First-principles data

| Compound | Symmetry | Method | Remark | Result |
|---|---|---|---|---|
| YAgS2 | R-3m | r2SCAN+rVV10 | - | volume of the conventional unit cell (hexagonal axes, Z = 3) 317.8 Å³ |
| Sc2Ti4O9 | Cc | r2SCAN+U | - | volume of the conventional unit cell 667.8 Å³; number of atoms in the cell 60 |
| LiCa3SbO6 | R-3c | r²SCAN | - | volume of the conventional unit cell (hexagonal axes, 66 atoms) 826.3 Å³; volume per atom 12.52 Å³ |
| CuPdAu7 | P312 | GGA-PBEsol | - | volume of the conventional unit cell 147.9 Å³; number of atoms in the cell 9 |
| PtFe | R-3m | LDA | - | volume of the conventional unit cell (hexagonal axes) 79.27 Å³; number of atoms in the cell 6 |
| GaMoO4F | P4/nmm | r²SCAN | - | volume of the conventional unit cell (14 atoms) 182.5 Å³ |
| Nb2CrRu | P4/mmm | r²SCAN | - | volume of the conventional unit cell 60.80 Å³; number of atoms in the cell 4 |
| LiScTe4 | P2_1/c | GGA-PBEsol | - | volume of the conventional unit cell 335.6 Å³; number of atoms in the cell 12 |
| K2LiNbO4 | Pca21 | r²SCAN | - | volume of the conventional unit cell (64 atoms) 1040 Å³ |
| LiHS | Ama2 | r2SCAN+rVV10 | - | volume of the conventional unit cell (12 atoms) 184.9 Å³ |
| Fr3MnBr5 | I4/mcm | r2SCAN+U+rVV10 | - | volume of the conventional unit cell (Z = 4) 1449 Å³; volume per atom 40.25 Å³ |
| Nb3Hg | P4/nmm | r²SCAN | - | volume of the conventional unit cell (Z = 2) 150.9 Å³ |
| ferroelectric LiNbO3 | - | HSE | - | volume of the conventional unit cell (hexagonal axes) 315.8 Å³; number of formula units Z 6 |
| Ba2ZrSnO6 | Fm-3m | GGA-PBE | - | volume of the conventional unit cell 591.9 Å³; number of formula units Z 4 |
| MnFeIn4O8 | F-43m | r2SCAN+U | - | volume of the conventional unit cell 734.2 Å³; number of formula units Z 4 |
| Ag | - | LDA | - | volume of the conventional unit cell 64.15 Å³; number of atoms in the cell 4; volume per atom 16.04 Å³ |
| CaY3Mn4Si4 | P4mm | r²SCAN | - | volume of the conventional unit cell 235.2 Å³; number of atoms in the cell 12; volume per atom 19.60 Å³ |
| La2SnBr2 | R-3m | rVV10 | - | volume of the conventional unit cell (hexagonal axes) 540.1 Å³; number of atoms in the cell 15; volume per atom 36.00 Å³ |
| LiCaSi | Immm | r²SCAN | - | volume of the conventional unit cell 258.4 Å³; number of formula units Z 4; volume per atom 21.53 Å³ |
| Fe6CuNi | P4/mmm | EAM (force field) | - | volume of the conventional unit cell 94.74 Å³; number of formula units Z 1; volume per atom 11.84 Å³ |
| hcp Au | P6_3/mmc | GGA-PBE | doubtful | volume of the conventional unit cell (2 atoms) 36.48 Å³ |
| BaSi5PN9 | Cm | r²SCAN | - | volume of the conventional unit cell (Z = 2) 376.3 Å³ |
| Ga4As3P | P-43m | r²SCAN | - | volume of the conventional unit cell (8 atoms) 178.2 Å³ |
| SnSb2Te4 | R-3m | rev-vdW-DF2 | - | volume of the conventional unit cell (hexagonal axes) 685.3 Å³; number of atoms in the cell 21; volume per atom 32.63 Å³ |
| YLiOSe | P3m1 | GGA-PBE | - | volume of the conventional unit cell (Z = 1) 76.70 Å³ |
| PtIBr | P2_1/c | r2SCAN+D4 | - | volume of the conventional unit cell 362.9 Å³; number of formula units Z 4; volume per atom 30.24 Å³ |
| Ni3Sb | I4/mmm | r²SCAN | - | volume of the conventional unit cell (8 atoms) 100.5 Å³; volume per atom 12.56 Å³ |
| CrOF | Pmmn | r2SCAN+U+rVV10 | - | volume of the conventional unit cell (Z = 2) 64.20 Å³ |
| Li2TiGeO5 | P4/nmm | r²SCAN | - | volume of the conventional unit cell (18 atoms) 193.1 Å³ |
| BaSrAuBi | F-43m | GGA-PBEsol | - | volume of the conventional unit cell 518.1 Å³; number of formula units Z 4 |
| Sc2TaVO8 | I-4 | GGA-PBEsol | - | volume of the conventional unit cell 253.0 Å³; number of atoms in the cell 24 |
| NiRhHg4 | P4/mmm | r²SCAN | - | volume of the conventional unit cell 122.7 Å³; number of atoms in the cell 6 |